First-principles data

formula & symmetry & case & functional & result \\
\hline
Na$_{2}$BeSe$_{2}$ & Ibam, No. 72 & - & r2SCAN meta-GGA & conduction-band effective mass 0.26 mₑ \\
(001) Mg$_{4}$ZrAg surface & P4/mmm, No. 123 & top layer Mg, then Zr & r2SCAN meta-GGA & E$_{vac}$ − E$_{F}$ 3.07 eV \\
Mg$_{3}$TeO$_{6}$ & R3, No. 146 & T = 600 K & r2SCAN meta-GGA & lattice thermal conductivity κ$_{L}$ 5.3 W m-1 K-1; isotopically pure lattice thermal conductivity 5.3 W m-1 K-1; κ$_{ph}$ with boundary scattering for 100 nm grains 4.0 W m-1 K-1; phononic thermal diffusivity 1.5 mm²/s; heat capacity at constant volume (C$_{v}$) 3.57 MJ/(m³ K); heat-capacity-weighted phonon–phonon linewidth in per cent of frequency 2.6 \\
Zr$_{3}$Te & P2$_{1}$/m, No. 11 & - & r2SCAN meta-GGA & average interband contribution to Im(ε) in the 800–2500 nm range 37 \\